First-principles data

Crystal & Space group & Functional & Remark & Result \\
\hline
TiWSi & I4mm, no. 107 & vdW-DF2 & - & cell volume 95.62 Å³; number of atoms in the cell 6 \\
FeCo2Si & Fm-3m & PET-OMat-S (machine-learned potential) & - & conventional cell volume 177.3 Å³; number of atoms in the cell 16 \\
Mg3CdPt6Si2 & R3m, no. 160 & SevenNet-0 (machine-learned potential) & - & volume of the conventional unit cell (hexagonal axes) 593.7 Å³; number of formula units Z 3; volume per atom 16.49 Å³ \\
Nb2Pt & P4/nmm, no. 129 & PET-OMat-S (machine-learned potential) & - & conventional cell volume (Z = 2) 105.3 Å³ \\
δ-AuSn & P63/mmc & PET-OMat-S (machine-learned potential) & - & unit-cell volume (4 atoms) 95.45 Å³; volume per atom 23.86 Å³ \\
LiPuZrS4 & Imma, no. 74 & r²SCAN & - & cell volume V (28 atoms) 675.4 Å³; volume per atom 24.12 Å³ \\
La2Ir4ZnGe3 & P-4m2 & r²SCAN & - & conventional cell volume (10 atoms) 186.3 Å³ \\
Sr4La4Al6HfWO24 & C2/m, no. 12 & r²SCAN & - & volume of the unit cell 919.2 Å³; number of formula units Z 2 \\
wurtzite InN & P63mc & PBE+D3 & - & unit-cell volume 64.06 Å³; number of formula units Z 2; volume per atom 16.01 Å³ \\
Mo3CrC3 & Pca2_1, no. 29 & r²SCAN & - & conventional cell volume (28 atoms) 299.0 Å³; volume per atom 10.68 Å³ \\
WSiC2 & P3m1, no. 156 & MACE-MPA-0 (machine-learned potential) & - & unit cell volume (Z = 2) 91.31 Å³ \\
LiAgHgSiSe3Te & P1, no. 1 & HSE & - & unit cell volume (8 atoms) 211.0 Å³ \\
UIr2Ge2 & P4/nmm, no. 129 & GGA-PBEsol & not the ground state & volume of the unit cell (10 atoms) 172.6 Å³ \\
W3CrP8 & Cm, no. 8 & r²SCAN & - & unit-cell volume 346.1 Å³; number of atoms in the cell 24 \\
Al2PAs & Pmn2_1, no. 31 & rev-vdW-DF2 & - & unit cell volume (8 atoms) 176.9 Å³; volume per atom 22.11 Å³ \\
Ca2ScPt4Ga3 & P-4m2, no. 115 & r²SCAN & - & cell volume V (Z = 1) 192.2 Å³ \\
MgMnO3 ilmenite & - & r2SCAN+U & - & cell volume (hexagonal axes, Z = 6) 290.1 Å³ \\
Ca3AsClBr2 & P4/mmm, no. 123 & r²SCAN & - & cell volume (7 atoms) 201.7 Å³ \\
Ca3SrNb2O9 & P-3m1, no. 164 & r²SCAN & - & unit cell volume (Z = 1) 225.4 Å³; volume per atom 15.03 Å³ \\
cubic PbHfO3 & Pm-3m & GGA-PBE & - & unit cell volume 71.08 Å³; number of atoms in the cell 5 \\
CuZr & Pm-3m, no. 221 & revPBE & - & conventional cell volume (Z = 1) 35.66 Å³ \\
ThGd & Pm-3m & SevenNet-0 (machine-learned potential) & not the ground state & unit cell volume 63.73 Å³; number of atoms in the cell 2 \\
Hf5VSi4 & P4/m, no. 83 & r²SCAN & - & unit cell volume 172.7 Å³; number of atoms in the cell 10 \\
In4AlAs4Sb & R3m, no. 160 & GGA-PBEsol & - & volume of the unit cell (hexagonal axes) 848.7 Å³; number of formula units Z 3 \\
TiTaMoCo & F-43m, no. 216 & DFT-LDA & - & unit-cell volume (Z = 4) 226.6 Å³ \\
ZnAlB & P3m1 & r²SCAN & - & cell volume 74.04 Å³; number of atoms in the cell 6 \\
CH2N4 & P1, no. 1 & HSE06+D3(BJ) & - & cell volume V (7 atoms) 74.68 Å³ \\
copper antimony disulphide & P-1, no. 2 & r2SCAN+rVV10 & - & unit cell volume 182.2 Å³; number of formula units Z 2; volume per atom 22.78 Å³ \\
Mg2Hg4SeS5 & P1, no. 1 & HSE & - & unit cell volume (12 atoms) 305.1 Å³ \\
TiVC2 & P4/mmm, no. 123 & GGA-PBE & - & cell volume V 38.26 Å³; number of atoms in the cell 4 \\
HfInSn & Cmcm & GGA-PBEsol & - & volume of the unit cell 260.8 Å³; number of formula units Z 4 \\
Ba3CaTa2O9 & P-3m1 & HSE & - & cell volume (Z = 1) 220.1 Å³ \\